Computed values

C16H16CdN6O8 [#2] by r2SCAN+rVV10 and r2SCAN => electron polaron coupling constant α 8.64, hole Fröhlich parameter αh 6.65, effective longitudinal optical phonon frequency 31 meV
ScZrNi4B4C2 [#99], spin-orbit: if heavy by r2SCAN with the coupling to phonons => electronic heat capacity coefficient calculated with r2SCAN, after any correction for spin-orbit interaction 22.35 mJ/(mol K²)
Ta3W4Mo [#123] by r2SCAN => elastic tensor component C11 434 GPa, elastic tensor component C12 194 GPa, elastic tensor component C13 183 GPa, elastic tensor component C33 441 GPa, elastic tensor component C44 96.5 GPa, elastic tensor component C66 88.0 GPa
Cu2HgSnSe2S2 [#5] by HSE06 => calculated Eg^dir 0.53 eV, bandgap calculated with spin–orbit coupling (SOC) 0.51 eV
a-Si20.5La12.8Sr3.3O63.4 by r2SCAN+rVV10 (remark: a learned potential made the glass) => mean Z*_La 4.00 e, mean Z*_O -1.95 e, mean Z*_Si 3.16 e, mean Z*_Sr 2.53 e
Bi2CmTiNbO9 [#4] by r2SCAN => first-neighbor distance r(Ti–O) 1.79 angstrom, first-neighbor distance r(Nb–O) 1.85 angstrom, first-neighbor distance r(Bi–O) 2.18 angstrom, shortest Cm–O bond length 2.34 angstrom
Zr5O2N5 [C2/m] by r2SCAN => lightness (L*) 55, color coordinate a* 1, yellowness (b*) -5, chroma in the CIE L*a*b* colour space 5
ZnVP2O7 [#14] by r2SCAN+U shifted to the HSE06 gap => n at 589 nm along the indicatrix axis 39° from the crystallographic c axis 1.71, 589 nm refractive index along an indicatrix axis inclined at 16° to a 1.73, refractive index along the b axis at 589 nm 1.74
AgCuF3 [C2/c] by r2SCAN => hole mass along the b-axis 4.4 mₑ, hole effective mass mh* at 2° from [001] 5.4 mₑ, valence-band hole effective mass at an angle of 2° to the reciprocal axis a* 8.0 mₑ
CdBiSeS [#160] by TPSS => density of states within about 0.2 eV of the Fermi energy 0.562 states/eV per atom
CrSe2 [P63/mmc], at 300 K by r2SCAN+rVV10 => median phonon group velocity (heat-carrying modes, κ_max direction) 2.3 km/s, median heat-carrier lifetime in the most thermally conductive direction 31 ps
K4CaCl6 [#167] by r2SCAN+rVV10 => mean net atomic charge of K from Bader analysis 0.86 e, mean net atomic charge of Ca from Bader analysis 1.56 e, mean net atomic charge of Cl from Bader analysis -0.84 e
RbSnMoF6 [Imma] by r2SCAN+U shifted to the HSE06 gap => direct absorption edge (α = 1 μm⁻¹) 3.83 eV, calculated onset–gap separation (E_onset − E_gap) 0.69 eV, direct absorption edge (α = 10 μm⁻¹) 4.42 eV, absorption coefficient at 589 nm from direct transitions 0.00 per μm, ideal solar cell efficiency for a 0.5 μm thick absorber with direct absorption only 0.7 %
calcium selenite [#4] by r2SCAN => energy above the hull (EAH) 14 meV/atom, cohesive energy 4.65 eV/atom, calculated density 3.31 g/cm³
Mg3SnSe4 [#121] by PBEsol (remark: doubtful) => CBM effective mass 0.57 mₑ
α-ZrNCl [Pmmn] by HSE06 with spin-orbit coupling where it matters, at 300 K => m*_DOS,h (HSE06) 1.59 mₑ
C24H22Cu2I2N4 [P-1] by HSE06 => calculated Eg^dir 3.37 eV, bandgap calculated with spin–orbit coupling (SOC) 3.27 eV, calculated SOC-corrected minimum direct gap 3.34 eV
NiPS3(001) (C2/m) with an In(101) (I4/mmm) overlayer by r2SCAN+rVV10 with HSE06 band edges (remark: this method failed a lab check: a barrier's change between two metals on one substrate) => n-type Schottky barrier height 0.96 eV, p-type Schottky barrier height 2.04 eV
Pr2O2(CO3) [#63] by r2SCAN => volume 14.0 Å³ per atom
Na2TiTeO6 [#148] by MACE-MPA-0 (machine-learned potential) => softest optical mode frequency at q = 0 (negative if unstable) 47.68 1/cm
CaAsO3 [#1] by r2SCAN => volume 14.4 Å³ per atom
FePt2Cu2 [#12] by r2SCAN => E_f -0.19 eV/atom
VPS4 [#2] by r2SCAN+rVV10 shifted to the HSE06 gap => n at 589 nm along the indicatrix axis 14° from the crystallographic c axis 2.44, n(589 nm) at 5° from the b axis 2.72, principal refractive index at 589 nm (axis close to the bc-plane normal) 2.93
LuMgHf2N4 [#74] by r2SCAN, from the optical spectrum => Drude plasma energy ħω_p 4.97 eV